{"compound": "K3Cl2Br", "space_group": "P-3m1", "method": "PBEsol", "cell volume V (6 atoms) [Å³]": 189.5}
{"compound": "Hf2CoCuGe2", "space_group": "P3m1", "method": "r2SCAN", "cell volume V [Å³]": 93.90, "number of formula units Z": 1}
{"compound": "V2CrMn", "space_group": "P4/mmm", "method": "PBEsol", "unit cell volume (4 atoms) [Å³]": 46.62}
{"compound": "Cr2OSeI2", "space_group": "Pmm2", "method": "r²SCAN+rVV10", "cell volume (6 atoms) [Å³]": 146.1}
{"compound": "fcc Cu", "method": "PBE", "conventional cell volume [Å³]": 47.93, "number of atoms in the cell": 4}
{"compound": "CaO", "space_group": "Pm-3m", "method": "r²SCAN0", "unit-cell volume (2 atoms) [Å³]": 24.16, "volume per atom [Å³]": 12.08}
{"compound": "LaCuZn", "space_group": "Imm2", "method": "PBE+D3(BJ)", "unit cell volume (Z = 4) [Å³]": 246.4}
{"compound": "RbScZnBr3Cl3", "space_group": "P1", "method": "r²SCAN+rVV10", "unit cell volume (Z = 1) [Å³]": 275.2}
{"compound": "MgSc3N4", "space_group": "Pm-3m", "method": "r2SCAN", "volume of the unit cell [Å³]": 89.68, "number of formula units Z": 1}
{"compound": "ZnMnO3", "space_group": "R-3", "method": "r²SCAN+rVV10", "unit cell volume (hexagonal axes) [Å³]": 289.0, "number of atoms in the cell": 30}
{"compound": "hcp Cd", "method": "HSE06", "unit cell volume (2 atoms) [Å³]": 44.17, "volume per atom [Å³]": 22.08}
{"compound": "Cu5Al", "space_group": "P-62m", "method": "EAM (force field)", "volume of the unit cell [Å³]": 70.17, "number of formula units Z": 1}
{"compound": "YAl3Si2O10", "space_group": "Pnn2", "method": "SevenNet-l3i5 (machine-learned potential)", "unit cell volume (Z = 2) [Å³]": 398.5}
{"compound": "TiNbSi3Sb", "space_group": "Cmcm", "method": "r2SCAN", "volume of the conventional unit cell (24 atoms) [Å³]": 391.2, "volume per atom [Å³]": 16.30}
{"compound": "ordered Ga0.5Al0.5P0.5Sb0.5", "space_group": "Cm", "method": "r2SCAN", "unit cell volume (16 atoms) [Å³]": 391.4}
{"compound": "HfTeHI", "space_group": "Cm", "method": "SevenNet-l3i5+D3(BJ) (machine-learned potential)", "unit cell volume [Å³]": 170.1, "number of atoms in the cell": 8}
{"compound": "Hf2CuAl9", "space_group": "P4/mmm", "method": "r2SCAN", "volume of the unit cell (Z = 1) [Å³]": 193.0}
{"compound": "MgY3Ir3Zn2", "space_group": "Amm2", "method": "PET-MAD-S 1.6 (machine-learned potential)", "unit-cell volume [Å³]": 348.8, "number of formula units Z": 2}
{"compound": "SnV3N3", "space_group": "R-3c", "method": "r2SCAN", "unit-cell volume (hexagonal axes, Z = 6) [Å³]": 478.0, "volume per atom [Å³]": 11.38}
{"compound": "Cs2La2PaS6", "space_group": "C2/m", "method": "r²SCAN+rVV10", "unit-cell volume (22 atoms) [Å³]": 751.5, "volume per atom [Å³]": 34.16}
{"compound": "EuInAlO4", "space_group": "C2", "method": "PBE+U", "volume of the conventional unit cell [Å³]": 463.7, "number of formula units Z": 4, "volume per atom [Å³]": 16.56}
{"compound": "YPd2Zn", "space_group": "R-3m", "method": "PET-OMAD-S (machine-learned potential)", "volume of the conventional unit cell (hexagonal axes) [Å³]": 215.9, "number of formula units Z": 3}
{"compound": "Zr3MoV2Si3", "space_group": "Amm2", "method": "PBEsol", "unit cell volume [Å³]": 291.8, "number of atoms in the cell": 18}
{"compound": "VRuRhPt", "space_group": "Pmmm", "method": "PET-OMat-S (machine-learned potential)", "unit-cell volume (4 atoms) [Å³]": 56.14}